BaMg3O4 (Cmmm); HSE06; theoretical VBM–CBM gap: 3.65 eV
BaCaGa (P4/nmm); r2SCAN; imaginary part of the interband dielectric function at 0.5 eV: 23; imaginary part of the interband dielectric function at 0.75 eV: 12; imaginary part of the interband dielectric function at 1 eV: 11; imaginary part of the interband dielectric function at 1.25 eV: 16; imaginary part of the interband dielectric function at 1.5 eV: 21; imaginary part of the interband dielectric function at 2 eV: 15
FeTiO3 (Cmcm); r²SCAN+U; number of 3d electrons per iron atom in filled states: 6.2; VBM-referenced center of mass of the occupied Fe 3d partial DOS: -3.41 eV; number of 3d electrons per titanium atom in filled states: 2.0; VBM-referenced center of mass of the occupied Ti 3d partial DOS: -4.63 eV; number of 2p electrons per oxygen atom in filled states: 5.0; VBM-referenced center of mass of the occupied O 2p partial DOS: -4.14 eV
Na2HPO3 (P21/c); r2SCAN; density-of-states mass of conduction electrons: 2.6 m_0; effective density of states at the conduction band edge at 300 K: 1.1e+20 per cm³; energy of the next conduction band above the lowest one: 0.26 eV; effective mass (holes): 15 m_0; density of states effective mass of holes: 9.5 m_0; valence band effective density of states N_v at 300 K: 7.3e+20 per cm³
Cu2Al2Te3Se (C2), Se vacancy; r²SCAN+rVV10 with HSE06 band edges; PL band width W(300 K) for hole capture by the -1 state: 0.20 eV
KLaTeS (R3m); r²SCAN+rVV10; theoretical VBM–CBM gap: 1.97 eV
Li2BeI4 (I-42m); r²SCAN+rVV10; bulk modulus B_0: 14 GPa
Sn4GeSiSe3S5 (P1); r²SCAN+rVV10; net spin moment: 0.00 μB per atom
Ga9Sb8N (P1); r2SCAN; theoretical VBM–CBM gap: 0.00 eV
Ti4CN (P21/c); r²SCAN+rVV10; theoretical VBM–CBM gap: 0.00 eV
amorphous Fe81B10P9; r2SCAN (remark: a learned potential made the glass; this method failed its lab check); lattice thermal conductivity κ_L at 300 K: 0.90 W m-1 K-1
Mg2Ag4ZnGa2 (C2/m); r2SCAN; CIE L*: 91; CIELAB red-green coordinate a*: 0.00; color parameter b*: 2; CIELAB chroma C*: 2
P63/mmc Na3Sb(10-10) on R-3m MgCN2(01-12); r²SCAN+rVV10 with HSE06 band edges; valence band discontinuity ΔE_v (positive if higher in Na3Sb): 2.99 eV; conduction band discontinuity ΔE_c (positive if higher in Na3Sb): -1.15 eV
fcc Pt(100) on a cubic PdCu3(100) substrate; r²SCAN+rVV10; work of separation: 4.26 J m⁻²; shortest interatomic distance across the interface: 2.47 angstrom; Φ(Pt) − Φ(PdCu3): 1.20 eV
Mg6GeO8 (Fm-3m), vacancy on the Mg sublattice, in the growth that favours it most; r²SCAN with HSE06 band edges; formation energy (charge +2, Fermi level at VBM): 3.01 eV; formation energy (charge +1, Fermi level at VBM): 3.70 eV; formation energy (charge -1, Fermi level at VBM): 5.40 eV; formation energy (charge -2, Fermi level at VBM): 7.90 eV
Ti2TaRu6Al3 (P-3m1), neutral vacancy on the Al sublattice (site 1 of 2), 36-atom cell, from the pure elements; r²SCAN+D3(BJ); E_f: 5.65 eV
K3NaTl2Cl6 (C2/m); r²SCAN+rVV10; average QTAIM atomic volume of K: 21.1 Å3; average QTAIM atomic volume of Na: 10.2 Å3; average QTAIM atomic volume of Tl: 31.8 Å3; average QTAIM atomic volume of Cl: 36.3 Å3
BiAuO3 (Pnma), vacancy on the O sublattice, site 8d at 0.12 0.55 0.69; DD-RSH-CAM (remark: further charges may be stable); donor level (0/+) above E_v: 1.34 eV; donor level (0/+) below E_c: 1.13 eV
Si5Ge6C (Pm), at 6 GPa; GFN1-xTB (tight binding); volume per atom: 20.0 Å³/atom
CdSnP2 chalcopyrite; r²SCAN+rVV10; κ_L along a at 300 K (BTE, r2SCAN): 16.82 W m-1 K-1; phonon thermal conductivity along b at 300 K from r²SCAN Boltzmann transport calculations: 16.82 W m-1 K-1; κ_ph ∥ c (300 K, BTE, r2SCAN): 16.98 W m-1 K-1; MFP below which phonons contribute 50% of κ_lat at 300 K (r²SCAN, BTE): 329.3 nm; average lattice thermal conductivity κ_L at 300 K without isotope scattering (Boltzmann transport equation, r2SCAN): 17.64 W m-1 K-1; 4ph scattering rate Γ_4ph normalised by the total rate for heat-carrying modes at 300 K (BTE with r2SCAN force constants): 18.1 %; vs measured: thermal conductivity 14 W/(m K) (chalcopyrite, 300 K)
PbGa2O4 (Ama2); r2SCAN (remark: signs depend on the cell's orientation); piezoelectric coefficient d15: -9.3 pC/N; piezoelectric coefficient d24: -16.0 pC/N; piezoelectric coefficient d31: -4.1 pC/N; piezoelectric coefficient d32: -2.1 pC/N; piezoelectric coefficient d33: 2.9 pC/N
BaHg2ZnF8 (P2/m); r2SCAN; conduction-band effective mass at 5° from [101]: 0.46 m_0; electron m* (∥ b): 0.49 m_0; conduction-band effective mass at 4° from [10−1]: 0.58 m_0
cubic NbC(100) on a cubic HfC(100) substrate; r²SCAN+rVV10; work of separation: 4.21 J m⁻²; shortest interatomic distance across the interface: 2.25 angstrom; Φ(NbC) − Φ(HfC): -0.353 eV
ilmenite-type CuVO3 (R-3), F replacing O; r²SCAN with HSE06 band edges (remark: further charges may be stable); number of unpaired spins in charge state +1: 0.00; number of unpaired spins in charge state 0: 1